V3TeBr7 [P1] / r²SCAN+U+rVV10 / unit cell volume (11 atoms): 300.9 Å³
tetragonal BaO4W / r²SCAN+D3 / cell volume (Z = 4): 398.9 Å³
tetragonal GeP / SevenNet-0 (machine-learned potential) / conventional cell volume: 75.41 Å³ / number of formula units Z: 2
LiMoO3 [R3c] / GGA-PBEsol / unit cell volume (hexagonal axes): 306.9 Å³ / number of atoms in the cell: 30
HfTa2W8 [C2/m, no. 12] / GGA-PBEsol / volume of the unit cell (22 atoms): 358.7 Å³ / volume per atom: 16.30 Å³
As2Ir2K [I4/mmm, no. 139] / r²SCAN / cell volume V (10 atoms): 216.6 Å³
Cd3HgZn2Se6 [Cm] / DFT-LDA / cell volume V: 613.3 Å³ / number of atoms in the cell: 24
Pb3Hg2SeTe4 [R-3m] / SCAN / unit cell volume (hexagonal axes, Z = 3): 910.5 Å³ / volume per atom: 30.35 Å³